Within HSE06 + SOC, holes in Sc2Ge2O7 in Fd-3m is found to have a thermoelectric power at 300 K and a carrier density of 1e+18 cm⁻³ of 766 μV/K, a thermoelectric power at 300 K and a carrier density of 1e+19 cm⁻³ of 568 μV/K, a thermoelectric power at 300 K and a carrier density of 1e+20 cm⁻³ of 370 μV/K and a thermoelectric power at 300 K and a carrier density of 1e+21 cm⁻³ of 182 μV/K.
Within r2SCAN + SOC, holes in MgBeSe2 in Cm is found to have a thermoelectric power at 300 K and a carrier density of 1e+18 cm⁻³ of 497 μV/K, a thermoelectric power at 300 K and a carrier density of 1e+19 cm⁻³ of 304 μV/K, a thermoelectric power at 300 K and a carrier density of 1e+20 cm⁻³ of 141 μV/K and a thermoelectric power at 300 K and a carrier density of 1e+21 cm⁻³ of 59 μV/K.
Within HSE06 + SOC, electrons in YAgW2O8 in C2/m is found to have a thermoelectric power at 300 K and a carrier density of 1e+18 cm⁻³ of -718 μV/K, a thermoelectric power at 300 K and a carrier density of 1e+19 cm⁻³ of -520 μV/K, a thermoelectric power at 300 K and a carrier density of 1e+20 cm⁻³ of -322 μV/K and a thermoelectric power at 300 K and a carrier density of 1e+21 cm⁻³ of -125 μV/K.
Electron transport in tetragonal sodium lithium sulfide NaLiS in P4/nmm, #129 was studied in r2SCAN + SOC, where its thermoelectric power at 300 K and a carrier density of 1e+18 cm⁻³ equals -355 μV/K, its thermoelectric power at 300 K and a carrier density of 1e+19 cm⁻³ equals -170 μV/K and its thermoelectric power at 300 K and a carrier density of 1e+20 cm⁻³ equals -49 μV/K.